First-principles data

With r2SCAN+rVV10, we obtain for monoclinic Rb$_3$NaTl$_2$Cl$_6$ in C2/m a V$_{zz}$(Na) of 0.093 ×10²¹ V/m², an EFG asymmetry (Na) of 0.85, a magnitude of e²qQ/h at the Na site of 0.233 MHz, a maximum sodium nuclear quadrupole resonance (NQR) frequency of 0.130 MHz, a V$_{zz}$(Tl) of 3.67 ×10²¹ V/m² and an EFG asymmetry (Tl) of 0.13.
With r2SCAN, we obtain for tetragonal Nb$_2$Ga$_5$ in P4/mbm a number of 4d electrons per niobium atom in filled states of 4.4, an occupied Nb 4d band centre relative to E$_F$ of -2.61 eV, a number of 4s electrons per gallium atom in filled states of 1.0, an occupied Ga 4s band centre relative to E$_F$ of -6.86 eV, a number of 4p electrons per gallium atom in filled states of 2.0 and an occupied Ga 4p band centre relative to E$_F$ of -3.65 eV.
Calculations on tetragonal InAl$_2$P$_3$ in I-4m2 with HSE06 yield a calculated band gap E$_g$ of 2.26 eV.
With r2SCAN, we obtain for rhombohedral Ru$_3$S$_8$ in R-3 a DOS at the Fermi level of 0.50 per eV per atom.
Calculations on hexagonal Au$_3$Bi in P6$_3$/mmc with r2SCAN yield an ε$_2$ at 0.5 eV excluding the intraband (Drude) term of 68, an ε$_2$ at 0.75 eV excluding the intraband (Drude) term of 47, an ε$_2$ at 1 eV excluding the intraband (Drude) term of 56, an ε$_2$ at 1.25 eV excluding the intraband (Drude) term of 48, an ε$_2$ at 1.5 eV excluding the intraband (Drude) term of 34 and an ε$_2$ at 2 eV excluding the intraband (Drude) term of 22.
Calculations on Cs2Pd2UTe4 in C2/m with r2SCAN+rVV10 yield an unsigned on-site spin magnetic moment (U, w/ SOC) of 1.86 μ_B.
Calculations on cubic CuRh$_5$S$_8$ in F-43m with r2SCAN yield a magnetic moment per atom of 0.00 μ_B/atom.
Calculations on Zr12AgAl3 in P4/mmm with r2SCAN yield an ε$_2$ at 3 eV excluding the intraband (Drude) term of 15 and an ε$_2$ at 5 eV excluding the intraband (Drude) term of 6.2.
With r2SCAN, we obtain for tetragonal MgZrRuRh in P-42m an a of 6.389 Å, a length of lattice vector c of 6.301 Å, a volumetric mass density of 8.253 g/cm^3 and an average nearest-neighbour interatomic distance of 2.740 Å.
Calculations on Zr2Ni2Sn in P4/mbm with r2SCAN yield a V$_{zz}$(Zr) of 7.14 ×10²¹ V/m², an EFG asymmetry (Zr) of 0.84, a magnitude of e²qQ/h at the Zr site of 30.4 MHz, a maximum zirconium nuclear quadrupole resonance (NQR) frequency of 8.25 MHz, a V$_{zz}$(Ni) of -3.39 ×10²¹ V/m² and an EFG asymmetry (Ni) of 0.73.
Calculations on amorphous germanium-antimony-tellurium-sulfur (15 at.% Ge, 17 at.% Sb, 47 at.% Te and 21 at.% S) with r2SCAN+rVV10 (remark: a learned potential made the glass; its conductivities tend to be high) yield a Cahill-Watson-Pohl minimum thermal conductivity at T = 300 K of 0.25 W/mK, a glass-limit thermal conductivity from Cahill's formula for T ≫ Θ$_D$ of 0.25 W/mK, a longitudinal elastic wave speed of 2.22 km s⁻¹ and a transverse speed of sound of 1.21 km s⁻¹.
Calculations on tetragonal Cu$_3$Zn in I4/mmm with r2SCAN yield an atomic volume of 11.9 Å³/atom.
With r2SCAN+rVV10, we obtain for Cd2As3I in C2/c a mean vibrational wavenumber of the Cd sublattice of 90 cm^-1, a mean vibrational wavenumber of the As sublattice of 178 cm^-1 and a mean vibrational wavenumber of the I sublattice of 70 cm^-1.
Calculations on tetragonal Ce$_4$AmN$_5$ in I4/mmm with r2SCAN yield a DOS at E$_F$ with SOC of 0.89 per eV per atom.
With SevenNet-0 (machine-learned potential), we obtain for chalcopyrite magnesium germanium phosphide (biaxially strained by -2% in the (100) plane) (remark: without LO-TO splitting) an ω$_{max}$(Γ) of 339 cm^-1.
Calculations on monoclinic Au$_3$Ga$_2$Bi$_2$ in C2/m with r2SCAN (remark: metallic, and in good metals electrons carry most of the heat) yield a ratio of bulk to shear moduli (K/G) of 4.49, a longitudinal acoustic velocity of 2.60 km s⁻¹, a transverse acoustic velocity of 1.08 km s⁻¹, an average sound speed v$_{avg}$ of 1.22 km s⁻¹, a characteristic Debye temperature Θ of 125 K and a minimum lattice contribution to the thermal conductivity of 0.32 W/mK.